Within r²SCAN, Pt9AgSn2 [P4/mmm] is found to have an energy above hull of 31 meV/atom, a cohesive energy of 5.29 eV/atom, a states at Fermi level of 0.80 per eV per atom, an unenhanced Sommerfeld coefficient of 22.6 mJ/(mol K²), a density of 18.08 g/cm³ and a formation energy with spin-orbit coupling of -0.214 eV/atom.